Simulation summary

monoclinic NbPbP2O8 (C2/m) | r²SCAN | volume of the conventional unit cell: 332.6 Å³ | number of atoms in the cell: 24 | volume per atom: 13.86 Å³
K3Rh3Te5Se (Cm) | HSE06 | volume of the conventional unit cell (24 atoms): 650.0 Å³
rhombohedral InCuAsCl (R3m) | PBE+D3(BJ) | unit cell volume (hexagonal axes, Z = 3): 238.8 Å³
orthorhombic strontium copper cobalt oxide (Sr2CuCoO4) (Pmmm) | r²SCAN | unit-cell volume (Z = 1): 106.4 Å³
monoclinic lead sulfide (Pb2S3) (P21/c) | PET-OMat-S (machine-learned potential) | unit-cell volume: 530.1 Å³ | number of atoms in the cell: 20
tetragonal silver indium antimonide (Ag2InSb) (P4/mmm) | PBE | unit cell volume (4 atoms): 88.62 Å³
A15 V3Pt (Pm-3n) | PET-OMAD-S (machine-learned potential) | volume of the unit cell (8 atoms): 107.4 Å³
orthorhombic intermetallic Y2ScAu (Imm2) | PBEsol | volume of the conventional unit cell (Z = 2): 198.3 Å³
orthorhombic intermetallic Pt2Cu3Ag3 (Fmmm) | rev-vdW-DF2 | unit cell volume: 471.0 Å³ | number of formula units Z: 4 | volume per atom: 14.72 Å³
rhombohedral intermetallic Co2Pt3Ni2 (R3m) | PBEsol | unit-cell volume (hexagonal axes, 21 atoms): 268.2 Å³
tetragonal H2Si3O6 (P43212) | r²SCAN | unit cell volume (Z = 4): 501.2 Å³
rhombohedral titanium tungsten boride (Ti2WB7) (R-3m) | r²SCAN | conventional cell volume (hexagonal axes, 60 atoms): 508.8 Å³ | volume per atom: 8.480 Å³
Mo2S3Se (P3m1) | PBE+D3(BJ) | unit cell volume: 106.9 Å³ | number of atoms in the cell: 6
monoclinic intermetallic PdAg2Au3 (P21/m) | r²SCAN | cell volume (Z = 2): 203.3 Å³ | volume per atom: 16.94 Å³
tetragonal barium hafnium selenide (Ba4Hf3Se10) (I4/mmm) | PBEsol | volume of the unit cell (Z = 2): 970.5 Å³
orthorhombic iron tantalum oxide (FeTaO4) (F222) | PBEsol | volume of the conventional unit cell (Z = 4): 292.8 Å³
ZnS (P3m1) | HSE06 | cell volume V (16 atoms): 319.5 Å³
trigonal tantalum cobalt phosphide (TaCo2P2) (P-3m1) | MACE-MPA-0 (machine-learned potential) | unit cell volume (Z = 1): 65.02 Å³ | volume per atom: 13.00 Å³
Ti3Zn4Al2 (C2/m) | r²SCAN | volume of the unit cell (Z = 2): 273.4 Å³
tetragonal strontium titanium ruthenium oxide (Sr2TiRuO6) (I4/m) | PBE | cell volume: 246.0 Å³ | number of atoms in the cell: 20
cubic rubidium lithium aluminum fluoride (Rb2LiAlF6) (Fm-3m) | PBEsol | unit-cell volume: 525.2 Å³ | number of formula units Z: 4
orthorhombic Mn4NaSbSe3 (Imm2) | r²SCAN | unit cell volume (Z = 2): 451.1 Å³
orthorhombic magnesium zinc telluride (Mg3ZnTe4) (Cmmm) | PET-OMAD-S (machine-learned potential) | unit cell volume: 400.5 Å³ | number of formula units Z: 2
rhombohedral indium aluminum antimonide (In2Al3Sb5) (R3m) | r2SCAN+D3(BJ) | cell volume V (hexagonal axes, 30 atoms): 937.2 Å³